Computed values

[r2SCANh] TcW7Lu15PbO48 [P1]: unit cell volume = 864.7 Å³, number of atoms in the cell = 72
[r²SCAN] CoNi2Si [I4/mmm]: unit cell volume (Z = 2) = 84.96 Å³
[SevenNet-l3i5 (machine-learned potential)] PtCo4Ti [F-43m]: unit cell volume (Z = 4) = 297.7 Å³
[r²SCAN] Mo3Al2N6 [P63/mcm]: unit cell volume (Z = 2) = 212.3 Å³
[r2SCAN+U] MoNaK2F6 [Fm-3m]: unit cell volume (Z = 4) = 614.0 Å³
[GGA-PBE] PbCdF4 [P4/mmm]: unit cell volume = 94.30 Å³, number of atoms in the cell = 6
[GGA-PBE] Tl2AgTiF6 [Fm-3m] (remark: doubtful: the cells may be in different spin or electronic states, so their differences needn't come from the stated change): unit cell volume (40 atoms) = 749.8 Å³, volume per atom = 18.74 Å³
[r2SCAN+rVV10] ZrHfS2Te2 [P-3m1]: unit cell volume = 158.6 Å³, number of atoms in the cell = 6